At the HISS level, Cu2Ni (#164) shows a cell volume (Z = 1) of 33.80 Å³.

At the r2SCAN+U level, MnO8Ta2Zn2 (#15) shows a cell volume of 599.6 Å³ and a number of formula units Z of 4.

At the r²SCAN level, Sr4CoN3 (I4/mmm) shows a cell volume (64 atoms) of 1508 Å³ and a volume per atom of 23.56 Å³.

According to SevenNet-0 (machine-learned potential), AsGa2Sb (#160) has a cell volume (hexagonal axes) of 642.8 Å³ and a number of formula units Z of 6.

At the r²SCAN level, Al3Au2Sc3 (#189) shows a cell volume of 154.2 Å³ and a number of atoms in the cell of 8.

At the GGA-PBEsol level, Al4NiSiTi2 (#47) shows a cell volume (Z = 1) of 113.4 Å³ and a volume per atom of 14.18 Å³.

At the r²SCAN level, AgCu3P8 (#14) shows a cell volume (Z = 4) of 799.2 Å³ and a volume per atom of 16.65 Å³.

According to r2SCAN+D4, MgO2Zn (#51) has a cell volume of 150.8 Å³ and a number of atoms in the cell of 16.

At the GGA-PBEsol level, WInO4 (P-3m1) shows a cell volume (Z = 2) of 218.0 Å³.

At the SevenNet-0+D3(BJ) (machine-learned potential) level, Ba3HfO9Sn2 (#123) shows a cell volume of 217.2 Å³, a number of atoms in the cell of 15 and a volume per atom of 14.48 Å³.

At the r²SCAN level, Sr2IrSiSe6 (P-1) shows a cell volume of 2211 Å³, a number of atoms in the cell of 80 and a volume per atom of 27.64 Å³.

At the HISS level, SrAgBi (I41md) shows a cell volume of 381.2 Å³ and a number of atoms in the cell of 12.

According to SCAN+rVV10, wakefieldite (yttrium orthovanadate) has a cell volume (Z = 4) of 317.2 Å³.

At the PET-OMat-S (machine-learned potential) level, AlGa5N6 (#146) shows a cell volume (hexagonal axes, 36 atoms) of 416.2 Å³.

At the vdW-DF-cx level, AgIn3IrTi3 (#174) shows a cell volume of 145.7 Å³ and a number of formula units Z of 1.

According to GGA-PBE, CdGeMgO6Si (#146) has a cell volume (hexagonal axes) of 311.5 Å³ and a number of atoms in the cell of 30.

According to MEAM (force field), Fe3Mn2 (#12) has a cell volume (10 atoms) of 119.9 Å³.

At the r2SCAN+rVV10 level, Au3In4La (#123) shows a cell volume (Z = 1) of 187.7 Å³.

According to GGA-PBEsol, N2ScV2 (#71) has a cell volume of 111.7 Å³ and a number of atoms in the cell of 10.

At the PBE+U level, Cl6GdLiRb2 (#225) shows a cell volume (40 atoms) of 1167 Å³ and a volume per atom of 29.18 Å³.

According to SevenNet-0 (machine-learned potential), LiO6OsY2 (#14) has a cell volume of 235.0 Å³ and a number of formula units Z of 2.

According to optB88-vdW, NbTe4W (#11) has a cell volume (Z = 2) of 330.9 Å³.

According to GFN1-xTB (tight binding), CGeSi2 (#115) has a cell volume (Z = 1) of 65.24 Å³ and a volume per atom of 16.31 Å³.

According to GGA-PBEsol, CaO5PbZr (#2) has a cell volume of 224.8 Å³ and a number of formula units Z of 2.